trigonal Ca$_9$O$_2$F$_{14}$ in P$\bar{3}$, trigonal / DFT (r2SCAN) / conduction-band effective mass: 0.63 m_0
TbFeO3 in Pnma / r2SCAN+U+rVV10, without spin-orbit coupling, over all directions / conduction-band effective mass: 3.49 m_0
monoclinic C$_8$H$_8$N$_2$O$_2$ in C2/c, monoclinic, pressurized to 1.5 GPa / PBEsol+D3(BJ) / conduction-band effective mass: 1.82 m_0
rhombohedral CIN in R3m, rhombohedral / HISS+SOC / conduction-band effective mass: 0.87 m_0
TlNiCo3O8 in C2/m / r2SCAN+U / conduction-band effective mass: 0.97 m_0
ordered inverse spinel Li$_2$FeCl$_4$ / r2SCAN+U / conduction-band effective mass: 19.00 m_0
WSe2 in P63mc / r2SCAN+rVV10 / conduction-band effective mass: 0.56 m_0
triclinic TlSbH$_2$Cl$_8$ in P$\bar{1}$, triclinic / r2SCAN+rVV10 / conduction-band effective mass: 5.30 m_0
trigonal SrRhIrP$_2$ in P3$_2$21, trigonal / DFT (r2SCAN) / conduction-band effective mass: 1.40 m_0
monoclinic CaGaF$_5$ in C2/c, monoclinic / DFT (r2SCAN) / conduction-band effective mass: 0.61 m_0
monoclinic Rb$_3$Ce$_2$NpS$_6$ in C2/m, monoclinic / r2SCAN+rVV10 / conduction-band effective mass: 0.80 m_0
cubic BaSi$_2$S$_5$ in Fd$\bar{3}$m, cubic / r2SCAN+rVV10 / conduction-band effective mass: 0.51 m_0